First-principles data

Formula & Symmetry & System & Method & Result & observed \\
\hline
Pb4SnSe2Te3 & R-3m & - & optPBE-vdW & average volume per atom 33 Å3/atom & - \\
Co2O(PO4) & I41/amd & - & r2SCAN+U & interband contribution to ε2 at 3 eV 0.55; interband contribution to ε2 at 5 eV 1.6 & - \\
BeCdSn2Bi4 & I-4 & - & DFT (PBEsol) & DOS near EF (about ±0.2 eV) 0.116 states/eV per atom & - \\
La2MgAu4Zn3 & P-4m2 & - & r2SCAN meta-GGA & shortest Au–Zn bond length 2.57 Å; shortest Mg–Au bond length 2.70 Å; shortest La–Zn bond length 3.32 Å & - \\
TlPdF3 & Pm-3m & - & r2SCAN shifted to the HSE06 gap & direct absorption edge (α = 10 μm⁻¹) 3.84 eV; direct-transition absorption coefficient α(589 nm) 0.00 per μm; ideal solar conversion efficiency of a 0.5 micron thick PV cell without phonon-assisted absorption 0.2 % & - \\
triclinic GaInZnTeS3 & P1, No. 1 & - & r2SCAN+rVV10 and r2SCAN & electron Fröhlich coupling constant 0.537; electron polaron binding energy 18 meV; electron polaron effective mass 0.23 m0; hole Fröhlich parameter αh 1.12; binding energy E_pol of a hole polaron 36 meV; ⟨ħω_LO⟩ 33 meV & - \\
monoclinic V4CaO8 & C2/m, No. 12 & - & HSE06 hybrid DFT & largest magnitude of the magnetisation integrated over one V-centred atomic sphere 1.47 μ_B & - \\
monoclinic ordered HgIn2SnSe0.5S5.5 & C2/m, No. 12 & - & HSE06 hybrid DFT & calculated band gap 1.6 eV & - \\
monoclinic chromium trichloride & - & - & DFT (PBE) & enthalpy of formation -1.2 eV atom⁻¹ & formation enthalpy = -570.3 kJ/mol (monoclinic, 298 K) \\
pharmacolite (CaHAsO4·2H2O) & - & electrons in the conduction band & r2SCAN+SOC & 300 K Seebeck coefficient when doped to 1e+18 carriers per cubic centimeter -412 uV/K; 300 K Seebeck coefficient when doped to 1e+19 carriers per cubic centimeter -220 uV/K; 300 K Seebeck coefficient when doped to 1e+20 carriers per cubic centimeter -73 uV/K & - \\
orthorhombic GaZnMg2 & Amm2, No. 38 & - & r2SCAN meta-GGA & real dielectric function ε1(633 nm) -22; ε2 at 633 nm 40 & - \\
Ag2CdSiSe3S & Cm & - & HSE06 hybrid DFT & calculated band gap 1.5 eV & - \\